Simulation summary

Compound; Symmetry; Theory; Result
Cu3 Ge1; No. 194; PBEsol; "unit cell volume 97.82 Å³; number of atoms in the cell 8"
zincblende CuCl; -; PBEsol+U; "unit cell volume 149.2 Å³; number of atoms in the cell 8"
Au1 Te2 Tl1; No. 127; r²SCAN; "unit cell volume (8 atoms) 263.9 Å³; volume per atom 32.99 Å³"
B2 NiAl; No. 221; PBE; unit cell volume (Z = 1) 24.21 Å³
MgHg4S3Te2; R3m; PET-MAD-S 1.6 (machine-learned potential); "unit cell volume (hexagonal axes, 30 atoms) 879.6 Å³; volume per atom 29.32 Å³"
Ba4HfSnNb2O12; P4/mmm; MACE-MPA-0 (machine-learned potential); "unit cell volume 293.0 Å³; number of atoms in the cell 20"
ordered CoSi0.5Ge0.5; No. 4; SevenNet-0 (machine-learned potential); "unit cell volume 93.26 Å³; number of atoms in the cell 8; volume per atom 11.66 Å³"
N11 Si6 Y3; No. 100; HSE06; unit cell volume (40 atoms) 474.0 Å³